Computed values

## La4Cu3MoO12 (space group P21/m), (001) surface, ending in O over La2MoO5
r²SCAN results
mean in-plane tensile surface stress: 0.3 N/m

## Cd2SnGeAs4 (space group I-4)
PBEsol results
ΔEf: -0.07 eV per atom